Simulation summary

MgGa2N2 (space group P3m1) was studied in DFT-r2SCAN, where its volume of the unit cell (5 atoms) equals 63.75 Å³.
hydrogen bromide phase III was studied in DFT (LDA), where its volume of the unit cell equals 143.5 Å³ and its number of atoms in the cell equals 8.
YSeBr (space group Pmmn) was studied in r2SCAN+D4, where its volume of the unit cell (Z = 2) equals 187.1 Å³ and its volume per atom equals 31.19 Å³.
Within SevenNet-l3i5 (machine-learned potential), YAl2N3 (space group Immm) is found to have a volume of the unit cell of 129.1 Å³ and a number of atoms in the cell of 12.
Within DFT (LDA), B2 cobalt aluminide (space group Pm$\bar{3}$m) is found to have a volume of the unit cell of 21.67 Å³, a number of formula units Z of 1 and a volume per atom of 10.83 Å³.
Within MACE-MPA-0 (machine-learned potential), Al$_3$TiAg$_3$Co (space group P2) is found to have a volume of the unit cell (8 atoms) of 125.1 Å³.
AlLiC (space group P6$_3$/mmc) was studied in DFT-r2SCAN, where its volume of the unit cell (6 atoms) equals 71.92 Å³.
Within r2SCAN+rVV10, Sc$_4$C$_2$I$_5$ (space group C2/m) is found to have a volume of the unit cell of 561.7 Å³ and a number of formula units Z of 2.
sulfur (space group P3$_2$21) was studied in SCAN+rVV10, where its volume of the unit cell equals 74.16 Å³ and its number of atoms in the cell equals 3.
Rh$_2$W$_3$Ta (space group Cmmm) was studied in DFT-PBEsol, where its volume of the unit cell (Z = 2) equals 182.8 Å³.
Cu$_3$PdNi$_2$ (space group R$\bar{3}$m) was studied in DFT-r2SCAN, where its volume of the unit cell (hexagonal axes) equals 424.1 Å³ and its number of formula units Z equals 6.
Within r2SCAN+D3(BJ), HfPt2Se4Te2 (space group Cm) is found to have a volume of the unit cell of 438.8 Å³ and a number of atoms in the cell of 18.
Nb$_5$P$_6$ (space group P6$_3$/mcm) was studied in DFT-PBE, where its volume of the unit cell equals 373.3 Å³ and its number of formula units Z equals 2.
Within DFT (LDA), HfSc$_3$C$_2$ (space group P$\bar{3}$m1) is found to have a volume of the unit cell of 386.4 Å³, a number of atoms in the cell of 24 and a volume per atom of 16.10 Å³.
Within DFT-PBEsol, Y3LiAg2Mg3 (space group Amm2) is found to have a volume of the unit cell (Z = 2) of 419.9 Å³ and a volume per atom of 23.33 Å³.
BiSbS$_3$ (space group C2/m) was studied in DFT (LDA) (remark: doubtful: it relaxed to a cell whose proportions differ from the given one's by over 8%), where its volume of the unit cell (20 atoms) equals 467.9 Å³ and its volume per atom equals 23.39 Å³.
Within MACE-MPA-0 (machine-learned potential), Nb$_4$Cr (space group I4/m) is found to have a volume of the unit cell of 168.1 Å³ and a number of atoms in the cell of 10.
Within DFT-r2SCAN, FeRhIr (space group Cmmm) is found to have a volume of the unit cell of 161.4 Å³ and a number of atoms in the cell of 12.
Within PET-OMat-S (machine-learned potential), TaMoCN (space group P3m1) is found to have a volume of the unit cell (12 atoms) of 129.2 Å³ and a volume per atom of 10.77 Å³.
YNMO (space group P2$_1$/c) was studied in DFT-r2SCAN, where its volume of the unit cell equals 215.4 Å³ and its number of atoms in the cell equals 20.
SrBaGe (space group P4/nmm) was studied in DFT-r2SCAN, where its volume of the unit cell equals 226.0 Å³, its number of formula units Z equals 2 and its volume per atom equals 37.66 Å³.
Within DFT-r2SCAN, TiTl$_2$O$_3$ (space group P2$_1$) is found to have a volume of the unit cell (12 atoms) of 225.1 Å³.
ScGa2AlN4 (space group P4mm) was studied in DFT-PBE, where its volume of the unit cell (8 atoms) equals 79.94 Å³.
Within DFT-r2SCAN, Nb$_4$Eu$_5$SbO$_{20}$ (space group I4$_1$/a) is found to have a volume of the unit cell (Z = 4) of 1548 Å³.
Within DFT-HSE06, Rb$_4$IBr$_3$F$_4$ (space group Amm2) is found to have a volume of the unit cell (Z = 2) of 685.4 Å³.
Sc$_2$KI$_6$ (space group P$\bar{3}$1m) was studied in DFT-r2SCAN, where its volume of the unit cell (Z = 1) equals 381.8 Å³.
YLiH2F2 (space group R3m) was studied in PBE+D3(BJ), where its volume of the unit cell (hexagonal axes, 18 atoms) equals 220.3 Å³ and its volume per atom equals 12.24 Å³.
SnHgSeTe (space group P3m1) was studied in rVV10, where its volume of the unit cell (8 atoms) equals 273.3 Å³.
V$_2$Zr$_2$C$_3$N (space group R$\bar{3}$m) was studied in DFT-PBEsol, where its volume of the unit cell (hexagonal axes, 24 atoms) equals 254.2 Å³.
Within DFT-PBEsol, Cu$_3$Ni$_3$Rh (space group Cm) is found to have a volume of the unit cell of 160.3 Å³, a number of formula units Z of 2 and a volume per atom of 11.45 Å³.
Ba$_6$Se$_3$TeS$_2$ (space group C2/m) was studied in PET-OMat-S (machine-learned potential), where its volume of the unit cell (Z = 2) equals 895.4 Å³.
Mg3Ga (space group Pm-3m) was studied in DFT-PBEsol, where its volume of the unit cell equals 80.10 Å³ and its number of formula units Z equals 1.